DFT results

According to DFT-LDA, Rh6CrY (P4/mmm) has a cell volume of 112.4 Å³ and a number of atoms in the cell of 8.